Computed values

r2SCAN predicts that AgRhGeS₄ (space group Imma) has a constant-volume heat capacity at 50 K of 32.9 J/(mol K), a constant-volume heat capacity at 100 K of 81.2 J/(mol K), a constant-volume heat capacity at 200 K of 135.8 J/(mol K), a constant-volume heat capacity at 298 K of 155.4 J/(mol K), a constant-volume heat capacity at 600 K of 169.4 J/(mol K) and a constant-volume heat capacity at 1000 K of 172.9 J/(mol K). r2SCAN+U gives LiMnPO₄ (space group Pnma) a constant-volume heat capacity at 50 K of 15.4 J/(mol K), a constant-volume heat capacity at 100 K of 49.7 J/(mol K), a constant-volume heat capacity at 200 K of 95.2 J/(mol K), a constant-volume heat capacity at 298 K of 120.4 J/(mol K), a constant-volume heat capacity at 600 K of 154.0 J/(mol K) and a constant-volume heat capacity at 1000 K of 166.6 J/(mol K).